compound & space group & case & method & remark & result \\
\hline
Sr$_3$FeN$_3$ & P6$_3$/m & (0001) surface plane & r2SCAN & on (0001), N next to Sr, H to N and Sr & E$_a$(NH$_3$* dissociation, r2SCAN) 0.17 eV; transition-state energy E$_{TS}$ for dissociative adsorption of NH$_3$ (r²SCAN) -0.543 eV \\
KCuZrS3 & Cmcm & Cu vacancy, in the growth that favours it most & r²SCAN with HSE06 band edges & - & ΔE$_f$(q = +1) with the Fermi energy at the VBM 0.95 eV; ΔE$_f$(q = 0) with the Fermi energy at the VBM 0.71 eV; ΔE$_f$(q = -1) with the Fermi energy at the VBM 0.72 eV \\